{"compound": "HfSn2S5Se", "space_group": "Cm", "method": "GLLB-SC", "electron band mass [m_e]": 0.71}
{"compound": "cubic Sr2GaSbO6", "space_group": "Fm-3m, no. 225", "method": "rSCAN", "electron band mass [m_e]": 0.22}
{"compound": "zinc-blende CdTe", "space_group": "F-43m, no. 216", "system": "pressure: 3 GPa", "method": "LAK", "electron band mass [m_e]": 0.10, "experiment": "CdTe (F-43m) at ambient pressure: electron mass 0.11 m_e (density-of-states)"}
{"compound": "W3MoSe8", "space_group": "P-6m2", "method": "PBE+D3(BJ)", "electron band mass [m_e]": 0.50}
{"compound": "hexagonal Rb4ZnSbCl3", "space_group": "P63/mmc, no. 194", "method": "r2SCAN", "electron band mass [m_e]": 0.08}
{"compound": "tetragonal Pb3Ti2SnO9", "space_group": "P4/mmm, no. 123", "system": "pressure: 6 GPa", "method": "PBEsol", "electron band mass [m_e]": 0.67}
{"compound": "ZrO2", "space_group": "P42/nmc", "system": "+2% uniaxial strain along [110]", "method": "PBE", "electron band mass [m_e]": 0.79}
{"compound": "MnPtBr6", "space_group": "R-3", "method": "r2SCAN+U+rVV10", "electron band mass [m_e]": 2.24}
{"compound": "trigonal BAlP2", "space_group": "P3m1, no. 156", "method": "PBEsol", "remark": "doubtful: the gap is so narrow that the bands may be inverted", "electron band mass [m_e]": 0.28}
{"compound": "Zn3Te2I2", "space_group": "P-4m2", "method": "r2SCAN+rVV10", "electron band mass [m_e]": 0.20}
{"compound": "tetragonal ordered Ga0.25Al0.75N", "space_group": "P-4m2, no. 115", "method": "LDA", "electron band mass [m_e]": 0.37}
{"compound": "rhombohedral GaSi3P", "space_group": "R3m, no. 160", "method": "r2SCAN", "electron band mass [m_e]": 0.34}